Computed values

* PbF₃ in No. 1: r²SCAN+rVV10 net moment per formula unit 0.00 μB
* MnNi₇ in No. 229: DFT (PBEsol) (remark: another spin order may be lower) magnetic moment per formula unit 7.14 μB
* Ni3AlO6 in P-3m1: r2SCAN meta-GGA (remark: the magnetic order is undecided) magnetic moment 3.0 μB per formula unit
* GdIr4In2Si4 in I-42m: PBE+U magnetic moment 0.00 μB per formula unit